DFT results

## In3SnO6 (Ibca)
r2SCAN results
volume of the unit cell (80 atoms): 1073 Å³

## ThTeS (P2_13)
r²SCAN+rVV10 results
volume of the unit cell: 376.2 Å³
number of formula units Z: 4

## xenotime-type lutetium orthophosphate
PET-OMAD-S (machine-learned potential) results
volume of the unit cell (Z = 4): 281.1 Å³
volume per atom: 11.71 Å³

## rutile-type CaBr2 (P42/mnm)
SevenNet-0+D3(BJ) (machine-learned potential) results
volume of the unit cell (Z = 2): 199.2 Å³